Simulation summary

r2SCAN meta-GGA predicts that Sr2PtGe (P21/m, #11) has an energy above hull of 21 meV/atom, a cohesive energy of 4.11 eV/atom, a states at Fermi level of 0.25 per eV per atom, an unenhanced Sommerfeld coefficient of 2.36 mJ/(mol K²), a density of 6.45 g/cm³ and a formation energy with spin-orbit coupling of -0.802 eV/atom.
PBEsol+DMFT gives AlWTiHf2N5 (Imm2, #44) an electronic heat capacity coefficient γ of 8.56 mJ/(mol K²).
r2SCAN meta-GGA gives MgPd6Au2 (P42/mnm, #136) an energy above hull of 0.0 meV/atom, a cohesive energy of 3.97 eV/atom, a states at Fermi level of 0.74 per eV per atom, an unenhanced Sommerfeld coefficient of 15.75 mJ/(mol K²), a density of 12.53 g/cm³ and a formation energy with spin-orbit coupling of -0.292 eV/atom.
r2SCAN meta-GGA gives disodium tetrachloropalladate (Na2PdCl4) (P4/ncc, #130) an isochoric heat capacity (50 K) of 56.7 J/(mol K), an isochoric heat capacity (100 K) of 112.0 J/(mol K), an isochoric heat capacity (200 K) of 152.6 J/(mol K), an isochoric heat capacity (298 K) of 163.8 J/(mol K), an isochoric heat capacity (600 K) of 171.5 J/(mol K) and an isochoric heat capacity (1000 K) of 173.6 J/(mol K).
r²SCAN+rVV10 gives Ga2TeSe2 (I41md, #109) a vibrational entropy (50 K) of 33.0 J/(mol K), a vibrational entropy (100 K) of 78.0 J/(mol K), a vibrational entropy (200 K) of 146.5 J/(mol K), a vibrational entropy (298 K) of 192.5 J/(mol K), a vibrational entropy (600 K) of 277.0 J/(mol K) and a vibrational entropy (1000 K) of 340.5 J/(mol K).
PBEsol+DMFT gives ScZrNi4Al2 (P-6m2, #187) an electronic heat capacity coefficient γ of 16.016 mJ/(mol K²).
r2SCAN meta-GGA predicts that SrGa3Ge (I4mm, #107) has an energy above hull of 44 meV/atom, a cohesive energy of 3.25 eV/atom, a states at Fermi level of 0.23 per eV per atom, an unenhanced Sommerfeld coefficient of 2.70 mJ/(mol K²) and a density of 5.70 g/cm³.
r2SCAN meta-GGA predicts that La8Ir4In (C2/m) has an energy above hull of 41 meV/atom, a cohesive energy of 5.47 eV/atom, a states at Fermi level of 0.80 per eV per atom, an unenhanced Sommerfeld coefficient of 24.7 mJ/(mol K²), a density of 8.22 g/cm³ and a formation energy with spin-orbit coupling of -0.650 eV/atom.
r2SCAN meta-GGA gives ScPt4Al3 (R-3m, #166) an energy above hull of 90 meV/atom, a cohesive energy of 5.81 eV/atom, a states at Fermi level of 0.26 per eV per atom, an unenhanced Sommerfeld coefficient of 4.88 mJ/(mol K²), a density of 12.02 g/cm³ and a formation energy with spin-orbit coupling of -1.090 eV/atom.
r2SCAN meta-GGA predicts that Ru4ZnSi3 (P4/mmm, #123) has an energy above hull of 7 meV/atom, a cohesive energy of 5.63 eV/atom, a states at Fermi level of 0.44 per eV per atom, an unenhanced Sommerfeld coefficient of 8.40 mJ/(mol K²) and a density of 9.20 g/cm³.
r2SCAN meta-GGA predicts that TiGeSb (P4/nmm, #129) has a vibrational entropy (50 K) of 7.5 J/(mol K), a vibrational entropy (100 K) of 29.7 J/(mol K), a vibrational entropy (200 K) of 69.3 J/(mol K), a vibrational entropy (298 K) of 96.6 J/(mol K), a vibrational entropy (600 K) of 147.0 J/(mol K) and a vibrational entropy (1000 K) of 184.8 J/(mol K).
r²SCAN+U gives Cr4OF11 (C2, #5) an isochoric heat capacity (50 K) of 34 J/(mol K), an isochoric heat capacity (100 K) of 120 J/(mol K), an isochoric heat capacity (200 K) of 251 J/(mol K), an isochoric heat capacity (298 K) of 315 J/(mol K), an isochoric heat capacity (600 K) of 374 J/(mol K) and an isochoric heat capacity (1000 K) of 390 J/(mol K).